Ag2CdSiTe4 (#82), temperature: 600, bands: hse06, carriers: holes, doping: 19 | perturbation theory (r2SCAN) | ε_∞ used in AMSET 9.1
Mg2SnGeN4 (#7), temperature: 900, bands: hse06, carriers: electrons, doping: 19 | perturbation theory (r2SCAN) | ε_∞ used in AMSET 5.1
GaAlSnTe (#9) | perturbation theory (r2SCAN) | ε_∞ used in AMSET 13.2